DFT results

crystal  space group  functional  result
CuMnP4  P2/m  SevenNet-l3i5 (machine-learned potential)  unit cell volume 83.58 Å³; number of atoms in the cell 6
CuPtAsS2  Cmc21  r2SCAN  volume of the conventional unit cell 350.0 Å³; number of atoms in the cell 20
NiNa2O2  I4/mmm  r2SCAN+U  cell volume V (Z = 2) 139.0 Å³; volume per atom 13.90 Å³
In5N3P2  R3m  PBEsol  unit cell volume (hexagonal axes) 571.2 Å³; number of atoms in the cell 30